DFT results

- tetragonal Ta₅Nb₄Rh [P4/mmm, no. 123]: r2SCAN states at the Fermi level per eV per atom of its element (Ta 5d) 0.90, states at the Fermi level per eV per atom of its element (Nb 4d) 1.06, states at the Fermi level per eV per atom of its element (Rh 4d) 0.50
- PdPt4Ag [P4/mmm]: r2SCAN states at the Fermi level per eV per atom of its element (Pd 4d) 1.63, states at the Fermi level per eV per atom of its element (Pt 5d) 1.42, states at the Fermi level per eV per atom of its element (Ag 4d) 0.14
- orthorhombic Zr₄AuN₂ [Cmcm, no. 63]: r2SCAN states at the Fermi level per eV per atom of its element (Zr 4d) 0.57, states at the Fermi level per eV per atom of its element (Au 5d) 0.14, states at the Fermi level per eV per atom of its element (N 2p) 0.083
- tetragonal CaYMg [P4/nmm, no. 129]: r2SCAN states at the Fermi level per eV per atom of its element (Ca 3d) 0.73, states at the Fermi level per eV per atom of its element (Y 4d) 1.18
- Pd3PtGe4 [Pm]: r2SCAN states at the Fermi level per eV per atom of its element (Pd 4d) 0.18, states at the Fermi level per eV per atom of its element (Pt 5d) 0.20, states at the Fermi level per eV per atom of its element (Ge 4s) 0.078, states at the Fermi level per eV per atom of its element (Ge 4p) 0.23
- cubic Hf₂Pd [Fd3̄m, no. 227]: r2SCAN states at the Fermi level per eV per atom of its element (Hf 5d) 1.21, states at the Fermi level per eV per atom of its element (Pd 4d) 0.27
- rhombohedral Tl₆PoO₁₂ [R3̄, no. 148]: r2SCAN states at the Fermi level per eV per atom of its element (Tl 6s) 0.001, states at the Fermi level per eV per atom of its element (Tl 6p) 0.00, states at the Fermi level per eV per atom of its element (Po 6p) 0.00, states at the Fermi level per eV per atom of its element (O 2p) 0.043
- hexagonal Nb₅Ga₄ [P6₃/mcm, no. 193]: r2SCAN states at the Fermi level per eV per atom of its element (Nb 4d) 0.52, states at the Fermi level per eV per atom of its element (Ga 4s) 0.011, states at the Fermi level per eV per atom of its element (Ga 4p) 0.14
- BaNiIrSi2 [I-4m2]: r2SCAN states at the Fermi level per eV per atom of its element (Ba 5d) 0.35, states at the Fermi level per eV per atom of its element (Ni 3d) 0.59, states at the Fermi level per eV per atom of its element (Ir 5d) 0.47, states at the Fermi level per eV per atom of its element (Si 3p) 0.36
- Sr2Zn3Ga5 [P-4m2]: r2SCAN states at the Fermi level per eV per atom of its element (Sr 4d) 0.42, states at the Fermi level per eV per atom of its element (Zn 3d) 0.011, states at the Fermi level per eV per atom of its element (Ga 4s) 0.062, states at the Fermi level per eV per atom of its element (Ga 4p) 0.34
- orthorhombic Cu₂Nb₃Se₆ [Cmc2₁, no. 36]: r2SCAN states at the Fermi level per eV per atom of its element (Cu 3d) 0.13, states at the Fermi level per eV per atom of its element (Nb 4d) 0.83, states at the Fermi level per eV per atom of its element (Se 4p) 0.11
- trigonal BiPtAlO₆ [P3̄1c, no. 163]: r2SCAN states at the Fermi level per eV per atom of its element (Bi 6s) 0.005, states at the Fermi level per eV per atom of its element (Bi 6p) 0.001, states at the Fermi level per eV per atom of its element (Pt 5d) 0.16, states at the Fermi level per eV per atom of its element (Al 3p) 0.001, states at the Fermi level per eV per atom of its element (O 2p) 0.065
- Hg3GaI [P1]: r2SCAN+rVV10 states at the Fermi level per eV per atom of its element (Hg 5d) 0.007, states at the Fermi level per eV per atom of its element (Ga 4s) 0.11, states at the Fermi level per eV per atom of its element (Ga 4p) 0.28, states at the Fermi level per eV per atom of its element (I 5p) 0.083
- Y2Co2SnGeC [Cm]: r2SCAN states at the Fermi level per eV per atom of its element (C 2p) 0.17
- orthorhombic CoPtZn₆ [Fmmm, no. 69]: r2SCAN states at the Fermi level per eV per atom of its element (Co 3d) 0.41, states at the Fermi level per eV per atom of its element (Pt 5d) 0.12, states at the Fermi level per eV per atom of its element (Zn 3d) 0.008
- rhombohedral SrMgNiGa [R3m, no. 160]: r2SCAN states at the Fermi level per eV per atom of its element (Sr 4d) 0.51, states at the Fermi level per eV per atom of its element (Ni 3d) 0.54, states at the Fermi level per eV per atom of its element (Ga 4s) 0.052, states at the Fermi level per eV per atom of its element (Ga 4p) 0.57
- SrIrPtAl5 [Imm2]: r2SCAN states at the Fermi level per eV per atom of its element (Sr 4d) 0.34, states at the Fermi level per eV per atom of its element (Ir 5d) 0.45, states at the Fermi level per eV per atom of its element (Pt 5d) 0.19, states at the Fermi level per eV per atom of its element (Al 3p) 0.34
- rhombohedral SrLaSe₂ [R3̄m, no. 166]: r2SCAN+rVV10 states at the Fermi level per eV per atom of its element (Sr 4d) 0.32, states at the Fermi level per eV per atom of its element (La 5d) 1.06, states at the Fermi level per eV per atom of its element (La 4f) 0.17, states at the Fermi level per eV per atom of its element (Se 4p) 0.063
- orthorhombic PrOs₂B₂ [Fddd, no. 70]: r2SCAN states at the Fermi level per eV per atom of its element (Pr 5d) 0.22, states at the Fermi level per eV per atom of its element (Os 5d) 0.59, states at the Fermi level per eV per atom of its element (B 2p) 0.12
- tetragonal Hf₂ZnGa [P4/mmm, no. 123]: r2SCAN states at the Fermi level per eV per atom of its element (Hf 5d) 1.02, states at the Fermi level per eV per atom of its element (Zn 3d) 0.013, states at the Fermi level per eV per atom of its element (Ga 4s) 0.013, states at the Fermi level per eV per atom of its element (Ga 4p) 0.24
- monoclinic Y₆Rh₂N [P2₁/c, no. 14]: r2SCAN states at the Fermi level per eV per atom of its element (Y 4d) 0.87, states at the Fermi level per eV per atom of its element (Rh 4d) 0.31, states at the Fermi level per eV per atom of its element (N 2p) 0.069
- monoclinic Ba₆Te₅ [C2/m, no. 12]: r2SCAN+rVV10 states at the Fermi level per eV per atom of its element (Ba 5d) 0.70, states at the Fermi level per eV per atom of its element (Te 5s) 0.010, states at the Fermi level per eV per atom of its element (Te 5p) 0.027
- Sc6Co2Cu [Immm]: r2SCAN states at the Fermi level per eV per atom of its element (Sc 3d) 0.97, states at the Fermi level per eV per atom of its element (Co 3d) 0.55, states at the Fermi level per eV per atom of its element (Cu 3d) 0.13
- orthorhombic ScRuPdZn [Pmmm, no. 47]: r2SCAN states at the Fermi level per eV per atom of its element (Sc 3d) 0.24, states at the Fermi level per eV per atom of its element (Ru 4d) 0.66, states at the Fermi level per eV per atom of its element (Pd 4d) 0.11, states at the Fermi level per eV per atom of its element (Zn 3d) 0.015